Computed values

* monoclinic In2O3 (space group C2/m): GGA-PBEsol volume of the unit cell 368.5 Å³, number of formula units Z 6
* ZrAu6Al (space group P4/mmm): GGA-PBEsol volume of the unit cell 138.7 Å³, number of atoms in the cell 8
* Sr3Ta2TiO9 (space group P-3m1): PBEsol+D3(BJ)-ATM volume of the unit cell (Z = 1) 186.3 Å³, volume per atom 12.42 Å³
* rhombohedral ZrMgO3 (space group R3c): r²SCAN volume of the unit cell (hexagonal axes, Z = 6) 343.8 Å³
* tetragonal InAg2BS4 (space group I-4): PET-OMAD-S (machine-learned potential) volume of the unit cell 313.7 Å³, number of formula units Z 2, volume per atom 19.61 Å³
* tetragonal B4CF8 (space group I-4): rev-vdW-DF2 volume of the unit cell (Z = 2) 353.9 Å³
* LaCoP (space group I41md): DFT-LDA volume of the unit cell (12 atoms) 213.8 Å³, volume per atom 17.81 Å³
* tetragonal CdMgSi2P4 (space group I-42m): r²SCAN volume of the unit cell 334.6 Å³, number of formula units Z 2, volume per atom 20.91 Å³
* zinc-blende CdS (space group F-43m): PET-OMat-S (machine-learned potential) volume of the unit cell (Z = 4) 209.2 Å³
* monoclinic GaIn2ScN4 (space group Cm): GGA-PBEsol volume of the unit cell 183.4 Å³, number of formula units Z 2
* monoclinic CdC2N2S2 (space group C2/c): HSE volume of the unit cell (28 atoms) 584.4 Å³
* rhombohedral Al7N2P5 (space group R3m): GGA-PBEsol volume of the unit cell (hexagonal axes, Z = 3) 730.2 Å³